Formula & Symmetry & System & experiment & Theory & Remark & WF [eV] \\
\hline
Ta$_{2}$CrB$_{2}$ (tantalum chromium boride) & P4/mbm, No. 127 & (201)-oriented surface, NM calculation & - & GGA-PBEsol & - & 4.65 \\
intermetallic Zr$_{8}$Re(310) surface & C2/m, No. 12 & - & - & r²SCAN & - & 4.02 \\
intermetallic UIrAl(10$\bar{1}$0) surface & P$\bar{6}$2m, No. 189 & d$_{slab}$ = 17.7 Å & - & GGA-PBEsol & - & 3.19 \\
IrNi5 & Amm2 & (010) surface, 7.6 Å film & - & HSE & doubtful: the k-mesh, or the interpolation on it, may be too coarse & 4.08 \\
BaIn4 & I4/mmm & (101) surface, ending in Ba over In & - & r²SCAN & - & 2.24 \\
intermetallic ErPdZn(11$\bar{2}$1) surface & P$\bar{6}$2m, No. 189 & outermost layer PdZn, subsurface Er & - & r²SCAN & - & 3.82 \\
titanium(III) oxyfluoride(100) surface & P2$_{1}$/c, No. 14 & - & - & r2SCAN+rVV10 & - & 3.11 \\
fcc Ca & Fm-3m & (111) surface & Ca (Fm-3m): work function = 2.9 eV (photoelectric, photocathode table) & r²SCAN & - & 3.05 \\
intermetallic CaRhSn$_{2}$(010) surface & Cmcm, No. 63 & outermost layer Ca, subsurface 2 Sn & - & r²SCAN & - & 2.99 \\
intermetallic BaMg$_{3}$(0001) surface & P6$_{3}$/mmc, No. 194 & d$_{slab}$ = 10.7 Å & - & GGA-PBEsol & - & 3.14 \\
intermetallic HfTi$_{3}$(01$\bar{1}$8) surface & R$\bar{3}$m, No. 166 & - & - & r²SCAN & - & 4.03 \\
ThCr2Si2-type Co$_{2}$Si$_{2}$Sr(001) surface & - & outermost layer Sr, subsurface Si & - & r²SCAN & - & 2.67 \\
Ta$_{5}$Se$_{8}$ (tantalum selenide) & C2/m, No. 12 & (11$\bar{1}$)-oriented surface, outermost layer Se, subsurface Se and TaSe$_{2}$ & - & r²SCAN & - & 4.46 \\
Ba$_{10}$Ga$_{4}$O (barium gallium oxide) & I222, No. 23 & (201)-oriented surface & - & r2SCAN+rVV10 & - & 2.35 \\
intermetallic TiNbFe$_{4}$(100) surface & F$\bar{4}$3m, No. 216 & outermost layer Ti, subsurface 2 Fe & - & r²SCAN & - & 3.71 \\
intermetallic HoScZn(100) surface & Pnma, No. 62 & - & - & GGA-PBEsol & - & 3.65 \\